Computed values

Crystal & Symmetry & Functional & Bulk modulus [GPa] \\
\hline
Cd5MgSe4Te2 & P3m1 & PET-OMat-S+D3(BJ) (machine-learned potential) & 45 \\
magnesium cadmium zinc oxide (MgCdZn4O6) & Pmm2 & DFT-PBEsol & 133 \\
tantalum nickel phosphide (Ta5Ni4P4) & I4/m & DFT (r2SCAN) & 242 \\
SrCa2SnO & P4/mmm & DFT (LDA) & 63 \\
ordered CaSn2Se2.5S0.5 & Cmmm & PET-OMat-S (machine-learned potential) & 49 \\
thallium titanium oxide (Tl2TiO3) & Pnma & r2SCAN+U & 29 \\
Mo3Se3S2Te & P1 & rVV10 & 36 \\
intermetallic NbZn2 & Fd-3m & DFT (r2SCAN) & 156 \\
intermetallic NbCoNi2 & Amm2 & DFT (r2SCAN) & 210 \\
Cr2VSe4 & C2/m & DFT (r2SCAN) & 67 \\
cadmium mercury telluride (CdHg6Te7) & R3m & DFT-PBEsol & 42 \\
Ge3Mo2O12 & P21/c & r2SCAN+rVV10 & 107 \\